Crystal & Symmetry & Case & Functional & Average volume per atom [Å³/atom] \\
\hline
BaCuAgO$_{2}$ & C2/c, #15 & - & r2SCAN & 17.5 \\
Ti3FeRh2Al3 & P-62m & - & r2SCAN & 14.5 \\
BeB4 & Pnma & - & r2SCAN & 8.3 \\
Ca$_{6}$SO$_{2}$I$_{6}$ & P$\bar{3}$1m, #162 & - & rVV10 & 28.9 \\
LiCuZrSe$_{3}$ & P2$_{1}$/m, #11 & - & r2SCAN & 21.0 \\
Ga$_{3}$BP$_{4}$ & R3m, #160 & +2% uniaxial strain along [0001] & GFN1-xTB (tight binding) & 20.2 \\
Mn4Co2Po & Cmcm & - & r2SCAN & 17.2 \\
Nb$_{5}$WSn$_{2}$ & P$\bar{4}$m2, #115 & - & PBEsol & 17.8 \\